## Zn2WMoO6 (space group P21/c)
r²SCAN+U results
bulk over shear modulus: 2.39
longitudinal sound speed: 6.50 km/s
transverse sound speed: 3.37 km/s
mean sound speed: 3.77 km/s
Debye temperature: 507 K
minimum lattice thermal conductivity: 1.5 W/(m K)

## double perovskite Ba2DySbO6
r2SCAN meta-GGA results
bulk over shear modulus: 1.67
longitudinal sound speed: 6.04 km/s
transverse sound speed: 3.49 km/s
mean sound speed: 3.87 km/s
Debye temperature: 467 K
minimum lattice thermal conductivity: 1.2 W/(m K)

## Cu2Sb2Se5 (space group C2/m)
r²SCAN+rVV10 results
remark: metallic, and in good metals electrons carry most of the heat
bulk over shear modulus: 2.96
longitudinal sound speed: 2.92 km/s
transverse sound speed: 1.41 km/s
mean sound speed: 1.58 km/s
Debye temperature: 162 K
minimum lattice thermal conductivity: 0.38 W/(m K)

## lanthanum rhodium germanide (La2RhGe6) (space group P-3m1)
r2SCAN meta-GGA results
remark: metallic, and in good metals electrons carry most of the heat
bulk over shear modulus: 1.81
longitudinal sound speed: 4.45 km/s
transverse sound speed: 2.51 km/s
mean sound speed: 2.79 km/s
Debye temperature: 305 K
minimum lattice thermal conductivity: 0.71 W/(m K)

## Ni-Cu compound NiCu3 (space group R-3m)
r2SCAN meta-GGA results
remark: metallic, and in good metals electrons carry most of the heat
bulk over shear modulus: 2.56
longitudinal sound speed: 5.41 km/s
transverse sound speed: 2.74 km/s
mean sound speed: 3.07 km/s
Debye temperature: 410 K
minimum lattice thermal conductivity: 1.2 W/(m K)

## Rh-Ir-Ga compound Rh6IrGa (space group P4/mmm)
r2SCAN meta-GGA results
remark: metallic, and in good metals electrons carry most of the heat
bulk over shear modulus: 1.98
longitudinal sound speed: 5.84 km/s
transverse sound speed: 3.21 km/s
mean sound speed: 3.58 km/s
Debye temperature: 444 K
minimum lattice thermal conductivity: 1.2 W/(m K)

## KMnO4 (space group Pnma)
r2SCAN meta-GGA results
bulk over shear modulus: 2.97
longitudinal sound speed: 3.29 km/s
transverse sound speed: 1.59 km/s
mean sound speed: 1.78 km/s
Debye temperature: 212 K
minimum lattice thermal conductivity: 0.57 W/(m K)

## Zr6Sb2N (space group C2/m)
r2SCAN meta-GGA results
remark: metallic, and in good metals electrons carry most of the heat
bulk over shear modulus: 2.15
longitudinal sound speed: 5.35 km/s
transverse sound speed: 2.86 km/s
mean sound speed: 3.20 km/s
Debye temperature: 349 K
minimum lattice thermal conductivity: 0.83 W/(m K)

## Mg-Pd-Al compound MgPd2Al3 (space group P6/mmm)
r2SCAN meta-GGA results
remark: metallic, and in good metals electrons carry most of the heat
bulk over shear modulus: 1.96
longitudinal sound speed: 6.09 km/s
transverse sound speed: 3.35 km/s
mean sound speed: 3.74 km/s
Debye temperature: 434 K
minimum lattice thermal conductivity: 1.1 W/(m K)

## CaTiIr2Si (space group I-4m2)
r2SCAN meta-GGA results
remark: metallic, and in good metals electrons carry most of the heat
bulk over shear modulus: 3.87
longitudinal sound speed: 4.61 km/s
transverse sound speed: 2.02 km/s
mean sound speed: 2.28 km/s
Debye temperature: 260 K
minimum lattice thermal conductivity: 0.70 W/(m K)

## CaCuBN (space group P4/nmm)
r2SCAN meta-GGA results
remark: metallic, and in good metals electrons carry most of the heat
bulk over shear modulus: 1.69
longitudinal sound speed: 7.00 km/s
transverse sound speed: 4.02 km/s
mean sound speed: 4.47 km/s
Debye temperature: 578 K
minimum lattice thermal conductivity: 1.6 W/(m K)

## Sc-Ni-Ru compound Sc8Ni2Ru (space group C2/m)
r2SCAN meta-GGA results
remark: metallic, and in good metals electrons carry most of the heat
bulk over shear modulus: 3.01
longitudinal sound speed: 5.20 km/s
transverse sound speed: 2.50 km/s
mean sound speed: 2.81 km/s
Debye temperature: 310 K
minimum lattice thermal conductivity: 0.78 W/(m K)

## Mg-Ti-Rh compound MgTiRh2 (space group P4/mmm)
r2SCAN meta-GGA results
remark: metallic, and in good metals electrons carry most of the heat
bulk over shear modulus: 1.96
longitudinal sound speed: 5.86 km/s
transverse sound speed: 3.23 km/s
mean sound speed: 3.60 km/s
Debye temperature: 437 K
minimum lattice thermal conductivity: 1.1 W/(m K)

## Ca-Ni-In compound Ca3Ni8In (space group R3m)
r2SCAN meta-GGA results
remark: metallic, and in good metals electrons carry most of the heat
bulk over shear modulus: 2.24
longitudinal sound speed: 5.19 km/s
transverse sound speed: 2.75 km/s
mean sound speed: 3.07 km/s
Debye temperature: 374 K
minimum lattice thermal conductivity: 1.0 W/(m K)

## iridium boride (IrB3) (space group P6_3/mmc)
r2SCAN meta-GGA results
remark: metallic, and in good metals electrons carry most of the heat
bulk over shear modulus: 2.20
longitudinal sound speed: 6.62 km/s
transverse sound speed: 3.53 km/s
mean sound speed: 3.94 km/s
Debye temperature: 574 K
minimum lattice thermal conductivity: 1.8 W/(m K)

## Ba-Pd-Au compound Ba4Pd3Au (space group Pmm2)
r2SCAN meta-GGA results
remark: metallic, and in good metals electrons carry most of the heat
bulk over shear modulus: 2.26
longitudinal sound speed: 2.75 km/s
transverse sound speed: 1.45 km/s
mean sound speed: 1.62 km/s
Debye temperature: 153 K
minimum lattice thermal conductivity: 0.32 W/(m K)